r2SCAN+rVV10 gives KNa2Sb (space group Fm-3m, #225) (T/K = 300) a frequency at which the normalised accumulated lattice thermal conductivity reaches 50% of 51 1/cm and a frequency at which the normalised accumulated lattice thermal conductivity reaches 90% of 127 1/cm.